Calculated properties

When LiCu2SbS4 in I-42m is calculated with HSE06, the cell volume (16 atoms) is 326.6 Å³.
When the yttrium indium aluminum nitride YInAl$_{2}$N$_{4}$ in C2/m, no. 12 is calculated with PET-OMAD-S (machine-learned potential), the cell volume is 172.8 Å³ and the number of formula units Z is 2.
We ran r2SCAN on the yttrium palladium silicide YPdSi$_{3}$ in I4mm, no. 107 and found that its cell volume (Z = 2) is 172.3 Å³ and its volume per atom is 17.23 Å³.
We ran r2SCAN on the Li-Rh-Al compound LiRhAl$_{2}$ in Fm-3m, no. 225 and found that its cell volume is 215.2 Å³ and its number of atoms in the cell is 16.
We ran r2SCAN+rVV10 on C$_{18}$H$_{15}$ClN$_{4}$O$_{2}$ in P-1, no. 2 and found that its cell volume (80 atoms) is 770.4 Å³.
When ScZnAuC2 in P-4m2 is calculated with PBE, the cell volume (Z = 1) is 76.35 Å³ and the volume per atom is 15.27 Å³.
When CoCu in P-6m2 is calculated with PET-OMat-S (machine-learned potential), the cell volume is 22.69 Å³ and the number of atoms in the cell is 2.
We ran r2SCANh on Pd$_{4}$SiSb in Pnma, no. 62 and found that its cell volume is 381.8 Å³, its number of formula units Z is 4 and its volume per atom is 15.91 Å³.
When the barium bismuth indium sulfide Ba$_{2}$BiInS$_{5}$ in Cmc2$_{1}$, no. 36 is calculated with r2SCAN+rVV10, the cell volume (36 atoms) is 978.1 Å³.
When Ga$_{2}$AlPAs$_{2}$ in Imm2, no. 44 is calculated with PET-OMAD-S (machine-learned potential), the cell volume is 262.7 Å³ and the number of formula units Z is 2.
When Sc$_{2}$SeS$_{2}$ in Immm, no. 71 is calculated with r2SCAN+rVV10, the cell volume is 224.9 Å³ and the number of atoms in the cell is 10.
We ran SCAN+rVV10 on the Mg-Pt-Ga compound MgPtGa in P6$_{3}$/mmc, no. 194 and found that its cell volume is 93.93 Å³ and its number of formula units Z is 2.
When the La-Ir-Ga compound La$_{2}$IrGa in P2$_{1}$/m, no. 11 is calculated with r2SCAN+rVV10, the cell volume is 206.6 Å³ and the number of formula units Z is 2.
We ran PBEsol on xenotime-type LuPO$_{4}$ and found that its cell volume is 274.8 Å³ and its number of formula units Z is 4.
We ran r2SCAN on Co₅ZnB₂ in I4/mcm, no. 140 and found that its cell volume (32 atoms) is 308.5 Å³.
We ran rigid-ion Morse (force field) on SnSi$_{2}$O$_{6}$ in C2, no. 5 and found that its cell volume is 266.7 Å³ and its number of formula units Z is 2.
When the rubidium sodium gold phosphide RbNa$_{4}$AuP$_{2}$ in R-3m, no. 166 is calculated with PET-MAD-S 1.6+D3(BJ) (machine-learned potential), the cell volume (hexagonal axes) is 593.8 Å³, the number of atoms in the cell is 24 and the volume per atom is 24.74 Å³.
We ran r2SCAN+rVV10 on Hg$_{4}$TeSe$_{3}$ in R3m, no. 160 and found that its cell volume (hexagonal axes) is 729.4 Å³, its number of atoms in the cell is 24 and its volume per atom is 30.39 Å³.
We ran r2SCAN on the ruthenium bismuth oxide Ru$_{2}$BiO$_{6}$ in P-31m, no. 162 and found that its cell volume (Z = 1) is 113.2 Å³.
When AlB2-type ZrB$_{2}$ is calculated with PBEsol, the cell volume is 30.23 Å³ and the number of formula units Z is 1.
We ran LDA on PdNiSb in F-43m and found that its cell volume (12 atoms) is 196.0 Å³.
When PdPb2 in I4/mcm is calculated with vdW-DF3-opt2, the cell volume is 283.7 Å³, the number of formula units Z is 4 and the volume per atom is 23.64 Å³.
We ran r2SCAN+D3(BJ) on TiPtSTe$_{3}$ in Pm, no. 6 and found that its cell volume (6 atoms) is 149.5 Å³.
We ran PBE on In$_{2}$Ga$_{2}$SbP$_{3}$ in Cmm2, no. 35 and found that its cell volume (16 atoms) is 412.6 Å³ and its volume per atom is 25.79 Å³.